At the DFT (PBEsol) level, Mg2ScTi2VN6 (space group P3m1) shows a unit-cell volume of 115.4 Å³, a number of atoms in the cell of 12 and a volume per atom of 9.620 Å³.

According to DFT (PBEsol), In$_2$Al$_2$PSb$_3$ (space group R3m) has a unit-cell volume (hexagonal axes) of 705.5 Å³ and a number of formula units Z of 3.

At the DFT (PBE) level, Mn2WO6 (space group P-31c) shows a unit-cell volume of 194.6 Å³, a number of formula units Z of 2 and a volume per atom of 10.81 Å³.

At the PET-OMat-S (machine-learned potential) level, ScTa$_2$Zn$_6$ (space group P6/mmm) shows a unit-cell volume of 143.7 Å³ and a number of formula units Z of 1.

At the r2SCAN meta-GGA level, Tb$_2$Co$_2$Al (space group Immm) shows a unit-cell volume of 187.7 Å³ and a number of atoms in the cell of 10.

According to r2SCAN0, barite-type KClO$_4$ has a unit-cell volume (24 atoms) of 355.7 Å³.

At the r2SCAN+rVV10 level, Ba$_6$Pb$_2$O (space group P4/mnc) shows a unit-cell volume of 700.4 Å³, a number of formula units Z of 2 and a volume per atom of 38.91 Å³.

According to MACE-MPA-0 (machine-learned potential), CaF2-type NiSi$_2$ has a unit-cell volume (Z = 4) of 161.6 Å³ and a volume per atom of 13.47 Å³.

According to PET-OMat-S (machine-learned potential), Ag$_4$Fe$_2$Sn$_2$Se$_7$S (space group Pm) (remark: not the ground state) has a unit-cell volume of 422.7 Å³ and a number of formula units Z of 1.

At the DFT (PBEsol) level, LiSrZnF$_6$ (space group P312) shows a unit-cell volume (9 atoms) of 119.6 Å³ and a volume per atom of 13.28 Å³.

At the RPBE level, rock salt PbSe shows a unit-cell volume (Z = 4) of 247.6 Å³.

According to r2SCAN+rVV10, GeCF (space group P$\bar{3}$m1) has a unit-cell volume of 77.10 Å³, a number of atoms in the cell of 6 and a volume per atom of 12.85 Å³.

According to r2SCAN meta-GGA, BaCoTe3 (space group P21/c) has a unit-cell volume (20 atoms) of 644.4 Å³.

At the r2SCAN+rVV10 level, Sr$_4$Sn$_3$O$_{10}$ (space group I4/mmm) shows a unit-cell volume of 470.9 Å³, a number of formula units Z of 2 and a volume per atom of 13.85 Å³.

At the r2SCAN meta-GGA level, ZrTi2C3 (space group P-3m1) shows a unit-cell volume (Z = 1) of 66.78 Å³ and a volume per atom of 11.13 Å³.

At the r2SCAN meta-GGA level, Y$_4$ZrRh$_5$ (space group P4/mmm) shows a unit-cell volume (Z = 1) of 195.2 Å³.

At the PET-OMat-S (machine-learned potential) level, Mo$_2$Ge$_3$ (space group I4/mmm) shows a unit-cell volume (10 atoms) of 153.9 Å³.

At the revTPSS level, Ni$_2$TaAl (space group Fm$\bar{3}$m) shows a unit-cell volume (Z = 4) of 207.0 Å³.

According to r2SCAN meta-GGA, Ce$_5$Cu$_{19}$P$_{12}$ (space group P31m) has a unit-cell volume of 544.7 Å³ and a number of formula units Z of 1.

At the r2SCAN+rVV10 level, Cs2HgSnI4 (space group C2/m) shows a unit-cell volume of 706.1 Å³ and a number of formula units Z of 2.

At the r2SCAN meta-GGA level, Bi$_3$MnFeSb$_3$O$_{14}$ (space group R$\bar{3}$m) (remark: not the ground state) shows a unit-cell volume (hexagonal axes) of 854.9 Å³ and a number of formula units Z of 3.

According to r2SCAN meta-GGA, CuSnBi (space group P6$_3$mc) has a unit-cell volume of 148.7 Å³ and a number of atoms in the cell of 6.

According to r2SCAN meta-GGA, Yb$_2$PaN$_3$ (space group C2/m) has a unit-cell volume of 350.9 Å³ and a number of atoms in the cell of 24.

At the DFT (PBEsol) level, In$_2$MnHf$_2$S$_6$ (space group C2/m) shows a unit-cell volume of 497.1 Å³, a number of formula units Z of 2 and a volume per atom of 22.60 Å³.